Simulation summary

1. AlCdSbSe [No. 160], temperature: 300: Boltzmann equation in PET-MAD, on a structure that the potential relaxed and DFT didn't mean lattice thermal conductivity at 300 K by the Boltzmann equation in a learned potential 7.67 W/(m K), lattice thermal conductivity in its best direction at 300 K by the Boltzmann equation in a learned potential 8.37 W/(m K), lattice thermal conductivity in its worst direction at 300 K by the Boltzmann equation in a learned potential 6.25 W/(m K), ratio of the best direction's lattice thermal conductivity to the worst's at 300 K by the Boltzmann equation in a learned potential 1.34, mean lattice thermal conductivity with one isotope of each element at 300 K by the Boltzmann equation in a learned potential 7.83 W/(m K), mean width of the phonons, as a share of their frequency, at 300 K by the Boltzmann equation in a learned potential 1.02 %
2. HfO2 [I41/amd], temperature: 300: Boltzmann equation in PET-OMat, on a structure that the potential relaxed and DFT didn't mean lattice thermal conductivity at 300 K by the Boltzmann equation in a learned potential 16.95 W/(m K), lattice thermal conductivity in its best direction at 300 K by the Boltzmann equation in a learned potential 20.44 W/(m K), lattice thermal conductivity in its worst direction at 300 K by the Boltzmann equation in a learned potential 9.97 W/(m K), ratio of the best direction's lattice thermal conductivity to the worst's at 300 K by the Boltzmann equation in a learned potential 2.05, mean lattice thermal conductivity with one isotope of each element at 300 K by the Boltzmann equation in a learned potential 17.02 W/(m K), mean width of the phonons, as a share of their frequency, at 300 K by the Boltzmann equation in a learned potential 1.47 % [expt.: HfO2 (phase not stated): thermal conductivity = 1.14 W/(m K) (298 to 698 K)]
3. LuZr2NbO8 [C2], temperature: 300: Boltzmann equation in PET-MAD, on a structure that the potential relaxed and DFT didn't mean lattice thermal conductivity at 300 K by the Boltzmann equation in a learned potential 1.92 W/(m K), mean width of the phonons, as a share of their frequency, at 300 K by the Boltzmann equation in a learned potential 4.50 %
4. Sn₂CaN₂ [No. 166], temperature: 300: Boltzmann equation in PET-MAD, on a structure that the potential relaxed and DFT didn't mean lattice thermal conductivity at 300 K by the Boltzmann equation in a learned potential 9.32 W/(m K), lattice thermal conductivity in its best direction at 300 K by the Boltzmann equation in a learned potential 12.07 W/(m K), lattice thermal conductivity in its worst direction at 300 K by the Boltzmann equation in a learned potential 3.80 W/(m K), ratio of the best direction's lattice thermal conductivity to the worst's at 300 K by the Boltzmann equation in a learned potential 3.18, mean lattice thermal conductivity with one isotope of each element at 300 K by the Boltzmann equation in a learned potential 9.86 W/(m K), mean width of the phonons, as a share of their frequency, at 300 K by the Boltzmann equation in a learned potential 2.20 %
5. LiCu2TaSe4 [P-42m], temperature: 300: Boltzmann equation in PET-MAD, on a structure that the potential relaxed and DFT didn't mean lattice thermal conductivity at 300 K by the Boltzmann equation in a learned potential 4.79 W/(m K), lattice thermal conductivity in its best direction at 300 K by the Boltzmann equation in a learned potential 6.01 W/(m K), lattice thermal conductivity in its worst direction at 300 K by the Boltzmann equation in a learned potential 2.34 W/(m K), ratio of the best direction's lattice thermal conductivity to the worst's at 300 K by the Boltzmann equation in a learned potential 2.57, mean lattice thermal conductivity with one isotope of each element at 300 K by the Boltzmann equation in a learned potential 4.85 W/(m K), mean width of the phonons, as a share of their frequency, at 300 K by the Boltzmann equation in a learned potential 2.46 %
6. HgMgSe₂ [No. 115], temperature: 300: Boltzmann equation in PET-MAD, on a structure that the potential relaxed and DFT didn't mean lattice thermal conductivity at 300 K by the Boltzmann equation in a learned potential 1.43 W/(m K), lattice thermal conductivity in its best direction at 300 K by the Boltzmann equation in a learned potential 1.67 W/(m K), lattice thermal conductivity in its worst direction at 300 K by the Boltzmann equation in a learned potential 0.95 W/(m K), ratio of the best direction's lattice thermal conductivity to the worst's at 300 K by the Boltzmann equation in a learned potential 1.75, mean lattice thermal conductivity with one isotope of each element at 300 K by the Boltzmann equation in a learned potential 1.45 W/(m K), mean width of the phonons, as a share of their frequency, at 300 K by the Boltzmann equation in a learned potential 5.90 %
7. ScCuSe₂ [No. 156], temperature: 300: Boltzmann equation in PET-MAD, on a structure that the potential relaxed and DFT didn't mean lattice thermal conductivity at 300 K by the Boltzmann equation in a learned potential 3.98 W/(m K), lattice thermal conductivity in its best direction at 300 K by the Boltzmann equation in a learned potential 4.46 W/(m K), lattice thermal conductivity in its worst direction at 300 K by the Boltzmann equation in a learned potential 3.01 W/(m K), ratio of the best direction's lattice thermal conductivity to the worst's at 300 K by the Boltzmann equation in a learned potential 1.48, mean lattice thermal conductivity with one isotope of each element at 300 K by the Boltzmann equation in a learned potential 4.00 W/(m K), mean width of the phonons, as a share of their frequency, at 300 K by the Boltzmann equation in a learned potential 2.98 %
8. MnO₂ [No. 62], temperature: 300: Boltzmann equation in PET-OMat, on a structure that the potential relaxed and DFT didn't mean lattice thermal conductivity at 300 K by the Boltzmann equation in a learned potential 37.32 W/(m K), lattice thermal conductivity in its best direction at 300 K by the Boltzmann equation in a learned potential 72.24 W/(m K), lattice thermal conductivity in its worst direction at 300 K by the Boltzmann equation in a learned potential 19.03 W/(m K), ratio of the best direction's lattice thermal conductivity to the worst's at 300 K by the Boltzmann equation in a learned potential 3.80, mean lattice thermal conductivity with one isotope of each element at 300 K by the Boltzmann equation in a learned potential 37.38 W/(m K), mean width of the phonons, as a share of their frequency, at 300 K by the Boltzmann equation in a learned potential 0.61 % [expt.: MnO2 (α, I4/m): thermal conductivity = 0.65 W/(m K) (300 K, n-type, hydrothermally synthesized sample)]